ordered AlP0.5Sb0.5 (P3m1, no. 156) (-1.5% isotropic strain within the (0001) plane) was studied in GW (G0W0@PBE), where its computed smallest direct gap equals 0.950 eV.